At the rVV10 level, 3R graphite (C) shows a volume of the conventional unit cell (hexagonal axes, 6 atoms) of 53.51 Å³ and a volume per atom of 8.919 Å³. According to PET-OMAD-S (machine-learned potential), L12 Pt3In has a unit cell volume of 63.59 Å³ and a number of atoms in the cell of 4.